| compound | space group | theory | result |
|---|---|---|---|
| NaSbTe2 | Fd-3m | r2SCAN | unit-cell volume (Z = 16) 2020 Å³ |
| Zr3HfO8 | I-42m, No. 121 | r2SCAN | unit-cell volume (24 atoms) 270.0 Å³; volume per atom 11.25 Å³ |
| Al4As3Sb | Amm2, No. 38 | r2SCAN | unit-cell volume 391.8 Å³; number of atoms in the cell 16; volume per atom 24.49 Å³ |
| SiSn | P63mc | PET-OMat-S (machine-learned potential) | unit-cell volume 112.0 Å³; number of atoms in the cell 4 |
| MgCaGe | Pnma, No. 62 | r2SCAN+rVV10 | unit-cell volume (Z = 4) 274.7 Å³; volume per atom 22.89 Å³ |
| AlMgB4 | P6/mmm, No. 191 | PBE | unit-cell volume (6 atoms) 54.00 Å³; volume per atom 9.000 Å³ |
| Al10WTi | P312, No. 149 | rSCAN | unit-cell volume (Z = 1) 185.7 Å³; volume per atom 15.47 Å³ |
| K3OBr | Pm-3m | PBEsol | unit-cell volume (5 atoms) 138.6 Å³ |
| AlHg2 | P6_3mc, No. 186 | MACE-MPA-0 (machine-learned potential) | unit-cell volume (6 atoms) 143.1 Å³ |
| Au2As3 | C2/m | PET-OMat-S (machine-learned potential) | unit-cell volume (Z = 4) 462.2 Å³ |
| TlAgI2 | P4/mmm, No. 123 | MACE-MPA-0 (machine-learned potential) | unit-cell volume (4 atoms) 132.7 Å³ |
| stannite-type CZTSe | - | SG4 | unit-cell volume (Z = 2) 362.2 Å³; volume per atom 22.64 Å³ |